DFT results

compound, symmetry, method, unit cell volume (Z = 2) [Å³], volume per atom [Å³]
LaPdGeN, P4/nmm, DFT (r2SCAN), 140.5, 17.56